First-principles data

[r2SCAN meta-GGA] N3 Sc1 Y2 (space group Immm, orthorhombic): formation energy from the elements = -2.0 eV per atom
[r2SCAN meta-GGA] Au8Zn2Sn (space group C2/m): lightness (L*) = 87, a* coordinate in CIELAB color space = 0.00, b* coordinate in CIELAB colour space = 10, C* (CIELAB color) = 10
[r2SCAN meta-GGA] Ca1 La2 Pt2 (space group P4/mbm, tetragonal): unscreened Drude plasma frequency ħω_p = 3.05 eV, first (lowest) plasmon energy = 10.90 eV, quasi-static Q_LSPR (−ε1/ε2) at 633 nm = 0.50, opaque-surface solar absorptance α_sol = 44 %, luminous transmittance T_lum for a 10 nm thin film = 43 %, energy width ΔE of the hyperbolic window = 0.00 eV
[r2SCAN meta-GGA] Mo8 Ta1 V2 (space group C2/m, monoclinic): nearest-neighbour V–Mo distance = 2.66 Å, Mo–Mo nearest-neighbor distance = 2.67 Å, nearest-neighbour Ta–Mo distance = 2.73 Å
[r2SCAN meta-GGA] Ba2Cd2P2O (space group I4/mmm), on the lattice of Ba2Sr2P2O: lowest ω_opt(Γ) (< 0 if imaginary) = -74.11 cm-1
[rVV10] C6H6INO (space group P21, monoclinic) (remark: doubtful): electron effective mass = 4.26 m_0
[r²SCAN+rVV10 with HSE06 band edges] CuBSe2(101)/ScAlN2(100) [wurtzite (11-20)] heterostructure: valence-band offset (CuBSe2 minus ScAlN2) = 0.63 eV, conduction-band offset (CuBSe2 minus ScAlN2) = -1.23 eV
[r2SCAN meta-GGA] Ir4 Mg1 Sc3 (space group R-3m, rhombohedral): N_3d(EF) of Sc in states/(eV·Sc atom) = 0.37, N_5d(EF) of Ir in states/(eV·Ir atom) = 0.20
[r²SCAN+U] Ba4FeTi2O10 (space group Cmce), at 600 K: lattice thermal conductivity (kL) = 1.3 W m⁻¹ K⁻¹, κ_lat without phonon-isotope scattering = 1.3 W m⁻¹ K⁻¹, κ_lat (grain size 100 nm) = 1.2 W m⁻¹ K⁻¹, lattice contribution to the thermal diffusivity = 0.48 mm²/s, constant-volume volumetric heat capacity ρc_v = 2.67 MJ/(m³ K), heat-capacity-weighted anharmonic linewidth (% of frequency) = 6.9
[phonons alone in r²SCAN, at 300 K] C4 N1 Ti8 (space group R-3m, rhombohedral): r2SCAN electron mean free path at 300 K, including any spin-orbit correction = 7.2 nm, phonon-limited electrical resistivity at 300 K (r2SCAN, including any spin-orbit correction) = 39.17 uOhm cm
[r2SCAN meta-GGA] olivine-type Tm2ZnS4: αe = 1.67, e⁻ polaron binding energy = 62 meV, electron-polaron mass m_pol = 0.84 m_0, valence-band Fröhlich constant = 1.69, E_bind of the hole polaron = 62 meV, hole polaron effective mass = 0.88 m_0
[r²SCAN + SOC] thorium diarsenide (space group Pnma, orthorhombic) (remark: The undoped crystal's own electrons and holes change the coefficient by 10 μV/K or more up to 10²⁰ per cm³ at 300 K, up to 10²⁰ at 600 K and up to 10²⁰ at 900 K, and the second set's often at heavier doping and lower temperature too. Those values hang on the overlap, and on giving electrons and holes the same relaxation time. r2SCAN can close a real gap. HSE06 gives these bands no gap): thermopower S (undoped, c direction, 300 K) = 17 uV/K, thermopower S (undoped, c direction, 600 K) = 46 uV/K, thermopower S (undoped, c direction, 900 K) = 63 uV/K
[HSE06 hybrid DFT] Pa1 Rb2 Sc2 Se6 (space group C2/m, monoclinic): theoretical minimum direct band gap = 1.85 eV
[r2SCAN meta-GGA] H1 I1 Li2 O1 (space group Pnma, orthorhombic): frequency of the most intense IR-active phonon = 3690 cm-1, absolute infrared intensity of the most intense band = 388 km/mol, combined IR intensity of all vibrational modes = 1880 km/mol, max. polar LO freq. = 3700 cm-1
[r2SCAN meta-GGA] La3 Ni4 Sc1 (space group Pmm2, orthorhombic): average volume per atom = 21 Å3/atom
[r2SCAN meta-GGA] Cu1 Ga3 Sr1 (space group I4mm, tetragonal): N_4d(EF) of Sr in states/(eV·Sr atom) = 0.34, N_3d(EF) of Cu in states/(eV·Cu atom) = 0.097, N_4s(EF) of Ga in states/(eV·Ga atom) = 0.055, N_4p(EF) of Ga in states/(eV·Ga atom) = 0.31
[r2SCAN meta-GGA] Ge1 In7 Ir1 O8 (space group F-43m, cubic), indium 3d core state, reference: indium, in space group 139: binding energy with respect to the top of the valence band = 443.35 eV, core-level shift (CLS) = -0.55 eV, initial-state contribution to the binding energy shift = -1.69 eV, final-state part of the XPS binding energy shift = 1.14 eV
[r2SCAN meta-GGA] O3 Zr5 (space group Pmc21, orthorhombic): formation energy from the elements = -2.2 eV per atom
[r²SCAN+rVV10] C22H12Br2N2O2 (space group Pc, monoclinic): average atomic basin volume of carbon from Bader analysis = 10.2 Å3, average atomic basin volume of hydrogen from Bader analysis = 6.6 Å3, average atomic basin volume of oxygen from Bader analysis = 15.7 Å3, average atomic basin volume of nitrogen from Bader analysis = 12.0 Å3, average atomic basin volume of bromine from Bader analysis = 34.4 Å3
[r²SCAN+rVV10] La7FeBr12 (space group R-3): nearest-neighbour La–Fe distance = 2.77 Å, nearest-neighbour La–Br distance = 3.03 Å
[r²SCAN+rVV10] MgSiAs2(001) with a Co3O4(100) overlayer: work of separation W_sep = 3.21 J m⁻², shortest interatomic distance across the interface = 1.67 Å, interface dipole potential step ΔV = 0.24 eV
[r2SCAN meta-GGA] Mn4 Rh1 S8 (space group C2/m, monoclinic): average on-site IFC (Mn) = 150 N/m, average on-site IFC (Rh) = 191 N/m, average on-site IFC (S) = 132 N/m
[r²SCAN+rVV10] NiRu3Sb12 (space group R-3): bare plasma frequency ωpl = 1.84 eV, root-mean-square Fermi velocity = 2.27 ×10⁵ m/s, electrical resistivity times electron MFP = 38.0 ×10⁻¹⁶ Ω m², smallest principal plasma frequency = 1.73 eV, maximum plasma frequency = 1.89 eV, ρλ along the most favorable axis = 36.3 ×10⁻¹⁶ Ω m²
[r2SCAN meta-GGA] Fr2RbHg2F7 (space group I4/mmm): zz component of the Fr electric-field-gradient tensor in its principal axis system = -5.36 ×10²¹ V/m², Fr quadrupolar asymmetry parameter ηQ = 0.00, zz component of the Rb electric-field-gradient tensor in its principal axis system = 0.70 ×10²¹ V/m², Rb quadrupolar asymmetry parameter ηQ = 0.00, modulus of the rubidium nuclear quadrupole coupling e²Qq/h = 2.26 MHz, highest Rb NQR frequency = 1.13 MHz
[HSE06 hybrid DFT] Ge4 O9 Sn1 (space group C2, monoclinic): high-frequency relative permittivity = 3.57, refractive index (RI) = 1.89, birefringence = 0.071, reflectance in the transparent region below the gap = 0.095, electronic part of the polarisability (αel) = 19.7 Å³ per formula unit
[r2SCAN meta-GGA] Al8 Ga2 Pd3 (space group Cmmm, orthorhombic): nearest-neighbour Ga–Al distance = 2.55 Å, nearest-neighbour Pd–Al distance = 2.55 Å
[r2SCAN meta-GGA] In2 Pt1 Sc1 (space group Cmcm, orthorhombic): elastic stiffness C11 = 139 GPa, elastic stiffness C12 = 82.8 GPa, elastic stiffness C13 = 109 GPa, elastic stiffness C22 = 167 GPa, elastic stiffness C23 = 85.5 GPa, elastic stiffness C33 = 121 GPa
[r2SCAN meta-GGA] Ca1 F8 Mg2 Sr1 (space group I-4, tetragonal): high-frequency relative permittivity = 2.07, ε_ionic = 10.7, refractive index (RI) = 1.44, birefringence = 0.004, reflectance in the transparent region below the gap = 0.032, electronic part of the polarisability (αel) = 9.98 Å³ per formula unit
[HSE12s] Al1 Mo3 Nb1 Ti1 (space group Amm2, orthorhombic): theoretical energy band gap = 0.0 eV
[HSE06 hybrid DFT] Hg1 Pb2 S5 Sn2 (space group Cm, monoclinic), +1.5% (010) biaxial strain, out-of-plane dimension fixed: lowest ω_opt(Γ) (< 0 if imaginary) = 22.85 cm-1
[r2SCAN meta-GGA] RbLi2CuSe2 (space group I4mm): strong-absorption onset (α = 10 μm⁻¹) = 3.494 eV, 589 nm reflectivity = 14.40 %, n at 589 nm = 2.223, extinction coefficient κ (λ = 589 nm) = 0.000, n at 193 nm = 1.582, extinction coefficient κ (λ = 193 nm) = 1.445
[r2SCAN meta-GGA] B3 V1 Zr1 (space group Cmcm, orthorhombic): average atomic basin volume of zirconium from Bader analysis = 11.1 Å3, average atomic basin volume of vanadium from Bader analysis = 9.9 Å3, average atomic basin volume of boron from Bader analysis = 9.4 Å3